First-principles data

tetragonal CaMo2O8Sr (I-4m2) by HSE06 => theoretical band gap 5.36 eV
orthorhombic AgCsO2 (Pmmm) by MGGAC => theoretical smallest direct gap 1.539 eV